Fr6I2Cl3 in C2/m; r2SCAN+rVV10; magnetisation μ_0M: 0.017 T; DOS spin polarization at E_F: 57 %
C30H40CoN6 in P-1; r2SCAN+rVV10; magnetisation μ_0M: 0.017 T
V3Cr2Fe in P4/mmm; r2SCAN; magnetisation μ_0M: 0.17 T; DOS spin polarization at E_F: -47 %
NiPtZn2 in Fm-3m; r2SCAN; magnetisation μ_0M: 0.077 T; DOS spin polarization at E_F: 3 %
Cu3BrCl3 in P63/m; r2SCAN+rVV10; magnetisation μ_0M: 0.028 T; DOS spin polarization at E_F: -20 %
Tl2MnTi2S6 in C2/m; r2SCAN; magnetisation μ_0M: 0.23 T
Zr6Mn7 in C2/m; r2SCAN; magnetisation μ_0M: 0.34 T; DOS spin polarization at E_F: -10 %
Ba2CrAmO6 in Fm-3m; r2SCAN+U; magnetisation μ_0M: 0.082 T
K2SrPaS4 in P2/m; r2SCAN+rVV10; magnetisation μ_0M: 0.052 T
K3Y2NpTe6 in C2/m; r2SCAN+rVV10; magnetisation μ_0M: 0.11 T
La9In2Sn in P4/mmm; r2SCAN; magnetisation μ_0M: 0.073 T; DOS spin polarization at E_F: 7 %
NiPdPuO6 in P-31c; r2SCAN+U; magnetisation μ_0M: 0.45 T